DFT results

Q: What does r2SCAN give for a neutral Na vacancy in NaCuTe (P4/nmm) (Na-rich)?
A: The unrelaxed formation energy is 1.50 eV.

Q: What does r2SCAN give for La5PdGa2 (Pbam)?
A: The nearest neighbours (La–Pd) is 2.91 Å and the nearest neighbours (La–Ga) is 3.22 Å.